DFT results

compound; space group; theory; energy advantage of parallel spin alignment over the best alternative arrangement [meV per magnetic atom]
trigonal Sn3Co3MgLi; P-3m1; DFT-r2SCAN; -9